Simulation summary

formula & space group & functional & direction-averaged linear expansion coefficient α$_L$(300 K) computed with the r2SCAN functional [ppm/°C] & r2SCAN average linear TEC in the range 300–1000 K [ppm/°C] & r2SCAN Grüneisen parameter γ at 300 K & thermal pressure coefficient αK_T at 300 K calculated with r²SCAN [MPa/K] & observed \\
\hline
triclinic Ga$_2$BaSiSe$_6$ & P1 & r²SCAN, quasi-harmonic to first order & 13.9 & 14.3 & 0.86 & 1.22 & - \\
rhombohedral Hf$_7$Sr$_2$O$_{16}$ & R-3 & r²SCAN, quasi-harmonic to first order & 6.9 & 8.0 & 1.56 & 4.00 & - \\
rock-salt hafnium(III) nitride & Fm-3m & r²SCAN, quasi-harmonic to first order & 6.9 & 8.0 & 1.97 & 5.70 & linear thermal expansion coefficient 6.9 10⁻⁶/K (293 to 1373 K, porosity 3.1%) \\